DFT results

* orthorhombic C4O7Zr2 [Cmmm]: r2SCAN+rVV10 energy of formation -1.9 eV/atom
* TlBrO3 [R3m]: DFT-r2SCAN energy of formation -0.2 eV/atom; vs measured: TlBrO3 (phase not stated): formation enthalpy = -32.6 kcal/mol, or -0.283 eV/atom (single crystal, 298 K)